DFT results

Calculations on Ba4NiRe2O12 [R-3m] with r2SCAN+U yield an E above hull of 0.0 meV per atom, a density of 7.48 g/cm^3 and a ΔE$_{f}$ with SOC of -2.553 eV atom⁻¹. Calculations on M′-samarium tantalate with r2SCAN (remark: 4f levels left out) yield an E above hull of 0.0 meV per atom, a density of 8.52 g/cm^3 and a ΔE$_{f}$ with SOC of -3.518 eV atom⁻¹. Experiment gives SmTaO4 (C2/c) a density of 8.55 g/cm³ (X-ray diffraction). With r2SCAN, we obtain for Sr2YNbO6 [Fm-3m] an E above hull of 69 meV per atom, a crystal binding energy relative to isolated atoms of 6.44 eV atom⁻¹ and a density of 5.18 g/cm^3. Calculations on C13H16Ru [P-1] with r2SCAN+rVV10 yield an E above hull of 162 meV per atom, a crystal binding energy relative to isolated atoms of 4.82 eV atom⁻¹ and a density of 1.84 g/cm^3. Calculations on K2Ca2Si2O7 [P-31m] with r2SCAN yield an E above hull of 11 meV per atom, a crystal binding energy relative to isolated atoms of 5.65 eV atom⁻¹ and a density of 3.10 g/cm^3. With r2SCAN+U, we obtain for Cu$_{2}$Mn$_{3}$VP$_{6}$O$_{24}$ [P1] an E above hull of 62 meV per atom and a density of 3.56 g/cm^3. Calculations on LaTl$_{3}$Cl$_{6}$ [P2$_{1}$/c] with r2SCAN+rVV10 yield an E above hull of 65 meV per atom, a crystal binding energy relative to isolated atoms of 3.74 eV atom⁻¹, a density of 5.00 g/cm^3 and a ΔE$_{f}$ with SOC of -1.774 eV atom⁻¹. With r2SCAN+rVV10, we obtain for Sc$_{2}$BrCl$_{2}$ [C2/m] an E above hull of 14 meV per atom, a crystal binding energy relative to isolated atoms of 4.43 eV atom⁻¹ and a density of 3.18 g/cm^3. With r2SCAN+U, we obtain for lanthanum cobalt manganite [P2$_{1}$/c] an E above hull of 0.0 meV per atom and a density of 6.84 g/cm^3. Calculations on fluoborite (Mg$_{3}$BO$_{3}$F$_{3}$) with r2SCAN yield an E above hull of 0.0 meV per atom, a crystal binding energy relative to isolated atoms of 5.59 eV atom⁻¹ and a density of 3.02 g/cm^3. When Mg3BO3F3 (P63/m) is measured, the density is 2.98 g/cm³ (fluoborite, natural mineral). Calculations on MnAs$_{2}$O$_{7}$ [P2$_{1}$] with r2SCAN+U yield an E above hull of 15 meV per atom and a density of 4.00 g/cm^3. Calculations on TiLi$_{3}$NaS$_{4}$ [P$\bar{4}$3m] with r2SCAN yield an E above hull of 23 meV per atom, a crystal binding energy relative to isolated atoms of 3.98 eV atom⁻¹ and a density of 1.77 g/cm^3. With r2SCAN, we obtain for GaCaSr [C2/m] an E above hull of 47 meV per atom, a crystal binding energy relative to isolated atoms of 2.57 eV atom⁻¹ and a density of 3.26 g/cm^3. With r2SCAN+rVV10, we obtain for C$_{4}$H$_{12}$N$_{2}$O$_{13}$Si$_{6}$ [C2/c] an E above hull of 57 meV per atom, a crystal binding energy relative to isolated atoms of 5.26 eV atom⁻¹ and a density of 2.12 g/cm^3. With r2SCAN, we obtain for lanthanum magnesium pentaborate [P2$_{1}$/c] an E above hull of 0.0 meV per atom, a crystal binding energy relative to isolated atoms of 6.74 eV atom⁻¹ and a density of 3.94 g/cm^3. Calculations on potassium cyanide [R3m] with r2SCAN yield an E above hull of 150 meV per atom, a crystal binding energy relative to isolated atoms of 4.77 eV atom⁻¹ and a density of 1.87 g/cm^3. In the lab, KCN (cubic, Fm-3m) shows a density of 1.55 g/cm³ (298 K). Calculations on NiSnO3 [R3c] with r2SCAN+U yield an E above hull of 22 meV per atom, a density of 6.79 g/cm^3 and a ΔE$_{f}$ with SOC of -1.647 eV atom⁻¹. Calculations on Ba4PbF10 [I4/mmm] with r2SCAN yield an E above hull of 4 meV per atom, a crystal binding energy relative to isolated atoms of 5.17 eV atom⁻¹, a density of 5.43 g/cm^3 and a ΔE$_{f}$ with SOC of -3.828 eV atom⁻¹. Calculations on C3H4FeO5 [Pc] with r2SCAN+U+rVV10 yield an E above hull of 160 meV per atom and a density of 2.27 g/cm^3. With r2SCAN+rVV10, we obtain for Y2OTe2 [Ibam] an E above hull of 102 meV per atom, a crystal binding energy relative to isolated atoms of 5.70 eV atom⁻¹, a density of 6.01 g/cm^3 and a ΔE$_{f}$ with SOC of -2.386 eV atom⁻¹. With r2SCAN+rVV10, we obtain for AgSbSe [Pnma] an E above hull of 70 meV per atom, a crystal binding energy relative to isolated atoms of 2.98 eV atom⁻¹, a density of 5.91 g/cm^3 and a ΔE$_{f}$ with SOC of -0.088 eV atom⁻¹. Calculations on MnNaCs$_{3}$Cl$_{6}$ [R$\bar{3}$c] with r2SCAN+U+rVV10 yield an E above hull of 4 meV per atom and a density of 3.35 g/cm^3. Calculations on lanthanum hafnate [P2$_{1}$] with r2SCAN yield an E above hull of 40 meV per atom, a crystal binding energy relative to isolated atoms of 7.49 eV atom⁻¹, a density of 7.91 g/cm^3 and a ΔE$_{f}$ with SOC of -3.807 eV atom⁻¹. In experiments on La2Hf2O7 (pyrochlore, Fd-3m), the density is 7.84 g/cm³. Calculations on TiVO4 [C2] with r2SCAN+U yield an E above hull of 27 meV per atom and a density of 4.00 g/cm^3. Calculations on C3H10Br3HgN [P21/c] with r2SCAN+rVV10 yield an E above hull of 70 meV per atom, a crystal binding energy relative to isolated atoms of 3.46 eV atom⁻¹, a density of 3.37 g/cm^3 and a ΔE$_{f}$ with SOC of -0.327 eV atom⁻¹. With r2SCAN+rVV10, we obtain for TaHg$_{2}$Br$_{5}$ [I4mm] an E above hull of 111 meV per atom, a crystal binding energy relative to isolated atoms of 2.83 eV atom⁻¹, a density of 6.22 g/cm^3 and a ΔE$_{f}$ with SOC of -0.659 eV atom⁻¹. Calculations on GdFrSe$_{2}$ [R$\bar{3}$m] with r2SCAN+rVV10 yield an E above hull of 0.0 meV per atom, a density of 6.68 g/cm^3 and a ΔE$_{f}$ with SOC of -1.969 eV atom⁻¹. With r2SCAN, we obtain for AgAc$_{3}$SiS$_{7}$ [P6$_{3}$] an E above hull of 0.0 meV per atom, a crystal binding energy relative to isolated atoms of 5.13 eV atom⁻¹, a density of 5.77 g/cm^3 and a ΔE$_{f}$ with SOC of -1.896 eV atom⁻¹. Calculations on CsKTl2Br4 [P2/m] with r2SCAN+rVV10 yield an E above hull of 46 meV per atom, a crystal binding energy relative to isolated atoms of 2.98 eV atom⁻¹, a density of 4.84 g/cm^3 and a ΔE$_{f}$ with SOC of -1.396 eV atom⁻¹. Calculations on C$_{13}$H$_{18}$O$_{2}$S$_{5}$ [C2/c] with r2SCAN+rVV10 yield an E above hull of 139 meV per atom, a crystal binding energy relative to isolated atoms of 4.45 eV atom⁻¹ and a density of 1.50 g/cm^3. Calculations on C17H18N2O [P-1] with r2SCAN+rVV10 yield an E above hull of 165 meV per atom, a crystal binding energy relative to isolated atoms of 4.97 eV atom⁻¹ and a density of 1.31 g/cm^3. With r2SCAN+rVV10, we obtain for CsAuSe2S [C2/c] an E above hull of 30 meV per atom, a crystal binding energy relative to isolated atoms of 3.16 eV atom⁻¹, a density of 5.73 g/cm^3 and a ΔE$_{f}$ with SOC of -0.539 eV atom⁻¹.